1. BaPtPb (P-6m2): PET-MAD-S 1.6 (machine-learned potential) volume of the conventional unit cell 93.07 Å³, number of formula units Z 1, volume per atom 31.02 Å³
2. ordered PbSe0.5Te0.5 (P-3m1, #164): r2SCAN+rVV10+SOC unit cell volume 309.7 Å³, number of atoms in the cell 8
3. CsSrCl3 (P1): PET-OMat-S (machine-learned potential) (remark: doubtful) cell volume V (Z = 1) 187.9 Å³
4. Ti2Ag (I4/mmm): revPBE+D3 volume of the conventional unit cell (6 atoms) 96.60 Å³
5. InAg3Li4S4 (P-43m, #215): MACE-MPA-0 (machine-learned potential) volume of the unit cell (12 atoms) 240.5 Å³
6. Ca4Sn3O10 (I4/mmm, #139): rigid-ion Morse (force field) conventional cell volume (34 atoms) 450.4 Å³
7. Na2TiOS2 (P21/c, #14): r2SCAN volume of the conventional unit cell 488.6 Å³, number of formula units Z 4
8. SiAsS (P-1): r2SCAN+rVV10 conventional cell volume 139.4 Å³, number of formula units Z 2
9. Ba6Ru3O12Cl2 (P-3m1): r2SCAN conventional cell volume 443.0 Å³, number of formula units Z 1
10. Sc2Cu2In (P4/mbm): PET-MAD-S 1.6 (machine-learned potential) unit cell volume 179.4 Å³, number of atoms in the cell 10
11. ordered PbSnSe0.5S0.5Te (Pm, #6): PET-MAD-S 1.6 (machine-learned potential) unit-cell volume (8 atoms) 248.9 Å³, volume per atom 31.11 Å³
12. VPt (P4/mmm): HSE06 volume of the unit cell (Z = 1) 27.65 Å³